Crystal	Symmetry	Method	Optical birefringence from the HSE06 hybrid functional	Refractive index n (HSE06)
OsPS	P21/c, No. 14	HSE06, on the structure from r2SCAN+rVV10, of the electrons alone, at long wavelengths	0.115	3.685